Computed values

Task: estimate the r2SCAN meta-GGA result for Cu/Ti site exchange in Ti2Cu3 (space group P4/nmm) (charge: 0).
Answer: energy to exchange two nearby atoms 1.47 eV

Q: What does r2SCAN+rVV10 give for S/Se site exchange in tungsten sulfide selenide (space group P-3m1) (charge: 0)?
A: The energy to exchange two nearby atoms is -0.10 eV.

Q: What does r2SCAN+U give for Cr and Er on each other's sites in ErCrO4 (space group I4122) (charge: 0)?
A: The energy to exchange two nearby atoms is 4.12 eV.

Task: estimate the r2SCAN meta-GGA result for In/Sr site exchange in brownmillerite-type Sr2In2O5 (charge: 0).
Answer: energy to exchange two nearby atoms 1.72 eV

Task: estimate the r2SCAN+rVV10 result for Sb/Se site exchange in antimony(III) selenide (space group C2/m) (charge: 0).
Answer: energy to exchange two nearby atoms 1.81 eV